Calculated properties

Formula; Symmetry; Method; Result
KPtH3; P6_3/mmc; rVV10; "volume of the unit cell (Z = 2) 148.0 Å³; volume per atom 14.80 Å³"
Hf3Sn2O8; P21/c; r2SCAN; "volume of the unit cell (52 atoms) 702.0 Å³; volume per atom 13.50 Å³"
CuHgInTe3; Cm; HSE06+D3; "volume of the unit cell 364.6 Å³; number of atoms in the cell 12"
TaTi2Ru; P4/mmm; PET-OMat-S (machine-learned potential); "volume of the unit cell 64.37 Å³; number of formula units Z 1"
PdNiIn2; Fm-3m; PBEsol; "volume of the unit cell 257.8 Å³; number of formula units Z 4"
TeSeO4; Ima2; r2SCAN; volume of the unit cell (24 atoms) 377.8 Å³
HfTaV2Ge2; P4mm; PET-OMAD-S (machine-learned potential); volume of the unit cell (6 atoms) 92.79 Å³
CaAg3Ga; I4mm; HSE06; volume of the unit cell (Z = 2) 215.9 Å³
ordered ZnS0.8Te0.2; I-4m2; PBEsol; "volume of the unit cell 415.8 Å³; number of atoms in the cell 20"
LaNi2Al5; Immm; r2SCAN; volume of the unit cell (Z = 2) 271.8 Å³
Y2ZnSi2; Immm; PET-MAD-S 1.6 (machine-learned potential); "volume of the unit cell 202.3 Å³; number of atoms in the cell 10"
KNbO3; Pm-3m; PBE+D3; "volume of the unit cell 64.20 Å³; number of atoms in the cell 5"
lead difluoride; Fm-3m; LDA; "volume of the unit cell 196.2 Å³; number of formula units Z 4; volume per atom 16.35 Å³"
RuIr; R-3m; PBEsol; volume of the unit cell (hexagonal axes, 6 atoms) 82.01 Å³
Eu2CuBe3Ge4; P-4m2; r2SCAN; "volume of the unit cell (10 atoms) 165.6 Å³; volume per atom 16.56 Å³"
Ir; R-3m; GFN1-xTB (tight binding); "volume of the unit cell (hexagonal axes) 138.3 Å³; number of atoms in the cell 9"
MoGaAl; Cmcm; r²SCAN+rVV10; volume of the unit cell (Z = 4) 179.6 Å³
Ba2LaNbO6; I4/m; HSE06; "volume of the unit cell 320.8 Å³; number of atoms in the cell 20"
lithium stannate; Cmc2_1; r2SCAN; volume of the unit cell (Z = 4) 284.9 Å³
W2Nb; Cmcm; r2SCAN; "volume of the unit cell 198.0 Å³; number of atoms in the cell 12"
AuAg3; R-3m; PBEsol; "volume of the unit cell (hexagonal axes) 200.7 Å³; number of atoms in the cell 12"
ZrVN2; P-6; PET-MAD-S 1.6 (machine-learned potential); "volume of the unit cell 134.1 Å³; number of formula units Z 3"
NiPtF6; R-3; PBEsol; "volume of the unit cell (hexagonal axes) 283.3 Å³; number of atoms in the cell 24"
GaF3; R-3c; PBE; "volume of the unit cell (hexagonal axes, Z = 6) 300.5 Å³; volume per atom 12.52 Å³"
BaMnSbSe4; P4/nbm; r2SCAN; volume of the unit cell (14 atoms) 440.2 Å³
indium sesquioxide; P-3m1; PBEsol; "volume of the unit cell 61.79 Å³; number of formula units Z 1"
LiSrP; P6_3/mmc; HSE06; volume of the unit cell (Z = 2) 132.3 Å³
Fr2Li2P2Se6; C2/m; r²SCAN+rVV10; "volume of the unit cell 731.8 Å³; number of atoms in the cell 24"
ordered Sn0.5Ge0.5; P3m1; GFN1-xTB (tight binding); "volume of the unit cell 227.5 Å³; number of atoms in the cell 8"
tantalum diselenide; C2/m; PBE+D3(BJ); "volume of the unit cell (Z = 6) 375.9 Å³; volume per atom 20.88 Å³"
TiCoAl2; P4/mmm; r2SCAN; "volume of the unit cell 54.42 Å³; number of atoms in the cell 4"
austenitic Ni2MnGa; -; PBE; "volume of the unit cell 195.5 Å³; number of formula units Z 4"